DFT results

Task: estimate the GFN1-xTB (tight binding) result for monoclinic AlGa₃P₂As₂ (Pm, no. 6).
Answer: unit cell volume 181.6 Å³ and number of atoms in the cell 8

Task: estimate the r²SCAN+rVV10 result for monoclinic KLi₂O₃H₃ (P2₁/m, no. 11).
Answer: volume of the conventional unit cell 165.4 Å³ and number of formula units Z 2

Task: estimate the MACE-MPA-0 (machine-learned potential) result for orthorhombic Ge₃Se₄ (Pbam, no. 55).
Answer: conventional cell volume (14 atoms) 359.2 Å³ and volume per atom 25.66 Å³

Task: estimate the r²SCAN result for triclinic In₁₅HgO₂₄ (P1̄, no. 2).
Answer: volume of the conventional unit cell 528.4 Å³, number of formula units Z 1 and volume per atom 13.21 Å³